Compound, Method, Remark, Refractive index n at λ = 633 nm
(In2O3)0.79(Ga2O3)0.21 glass, r2SCAN with HSE06's shift, a learned potential made the glass, 2.108
78.1ZnO·7In2O3·9.6HfO2·5.3SnO2 glass, r2SCAN with HSE06's shift, a learned potential made the glass, 2.070
63.2SnO2·17In2O3·19.9GeO2 glass, r2SCAN with HSE06's shift, a learned potential made the glass, 2.041
amorphous In36Zn36Ge28 oxide, r2SCAN with HSE06's shift, a learned potential made the glass, 1.995
amorphous Zn60Sn30In10 oxide, r2SCAN with HSE06's shift, a learned potential made the glass, 2.080
28.2In2O3·37.2SnO2·26.9ZnO·7.7WO3 glass, r2SCAN with HSE06's shift, a learned potential made the glass, 2.101
amorphous In42Ga28Sn19Zn11 oxide, r2SCAN with HSE06's shift, a learned potential made the glass, 2.060
Si67H33 glass (mass density 1.901 g cm⁻³), r2SCAN with HSE06's shift, a learned potential made the glass; this method failed a lab check: refractive index, 3.353
31.6SnO2·30.5ZnO·13In2O3·24.9MgO glass, r2SCAN with HSE06's shift, a learned potential made the glass, 2.038